First-principles data

Crystal	Symmetry	Functional	Maximum phonon frequency [cm⁻¹]	Highest longitudinal-optic mode frequency at the Brillouin zone centre [cm⁻¹]	Mean vibrational frequency [cm⁻¹]	Debye temp. (from avg. phonon frequency) [K]	Largest frequency gap in the phonon band structure [cm⁻¹]	Zero-point energy (ZPE) [meV/atom]
monoclinic CsBeCl$_3$ (cesium beryllium chloride)	C2/m	r2SCAN+rVV10	669	669	209	402	163	39.0
Mg2FeRuO6	R3	r2SCAN+U	726	716	388	744	54	72.1